First-principles data

Q: What does r2SCAN give for VAuGa2 in P4/mmm?
A: The distance to the convex hull is 46 meV atom⁻¹, the cohesive energy Ec is 3.66 eV atom⁻¹, the D(EF) is 0.36 per eV per atom, the Sommerfeld parameter γ from the bare DOS at EF is 3.36 mJ/(mol K²), the ρ_calc is 10.43 g cm⁻³ and the formation energy per atom including spin-orbit coupling is -0.227 eV atom⁻¹.

Task: estimate the r2SCAN+rVV10 result for Sr2AgP (strontium silver phosphide) in Cmcm, no. 63.
Answer: distance to the convex hull 150 meV atom⁻¹, cohesive energy Ec 3.39 eV atom⁻¹, D(EF) 0.15 per eV per atom, Sommerfeld parameter γ from the bare DOS at EF 1.44 mJ/(mol K²) and ρ_calc 4.09 g cm⁻³

Task: estimate the r2SCAN result for Ni8In2Se (nickel indium selenide) in P4/mmm, no. 123.
Answer: distance to the convex hull 94 meV atom⁻¹, cohesive energy Ec 4.12 eV atom⁻¹, D(EF) 0.43 per eV per atom, Sommerfeld parameter γ from the bare DOS at EF 11.1 mJ/(mol K²) and ρ_calc 9.17 g cm⁻³

Q: What does r2SCAN give for H1 Ni2 P1 Sr1 in Cmcm, no. 63?
A: The distance to the convex hull is 25 meV atom⁻¹, the cohesive energy Ec is 4.03 eV atom⁻¹, the D(EF) is 0.30 per eV per atom, the Sommerfeld parameter γ from the bare DOS at EF is 3.60 mJ/(mol K²) and the ρ_calc is 5.93 g cm⁻³.

Task: estimate the r2SCAN result for Ca5Ir2Zn5 in C2/m.
Answer: distance to the convex hull 79 meV atom⁻¹, cohesive energy Ec 3.00 eV atom⁻¹, D(EF) 0.46 per eV per atom, Sommerfeld parameter γ from the bare DOS at EF 13.0 mJ/(mol K²), ρ_calc 5.41 g cm⁻³ and formation energy per atom including spin-orbit coupling -0.316 eV atom⁻¹

Q: What does r2SCAN give for La5CoSi2 in Pbam?
A: The distance to the convex hull is 0.0 meV atom⁻¹, the cohesive energy Ec is 4.69 eV atom⁻¹, the D(EF) is 0.70 per eV per atom, the Sommerfeld parameter γ from the bare DOS at EF is 13.28 mJ/(mol K²) and the ρ_calc is 5.98 g cm⁻³.

Q: What does r2SCAN give for LaRh3P2 (lanthanum rhodium phosphide) in C2/m, no. 12?
A: The distance to the convex hull is 27 meV atom⁻¹, the cohesive energy Ec is 5.64 eV atom⁻¹, the D(EF) is 0.33 per eV per atom, the Sommerfeld parameter γ from the bare DOS at EF is 4.68 mJ/(mol K²) and the ρ_calc is 8.69 g cm⁻³.

Task: estimate the r2SCAN result for the Zr-Nb-W compound ZrNb2W in P4/mmm, no. 123.
Answer: distance to the convex hull 118 meV atom⁻¹, cohesive energy Ec 6.56 eV atom⁻¹, D(EF) 1.36 per eV per atom, Sommerfeld parameter γ from the bare DOS at EF 12.80 mJ/(mol K²), ρ_calc 10.3 g cm⁻³ and formation energy per atom including spin-orbit coupling 0.075 eV atom⁻¹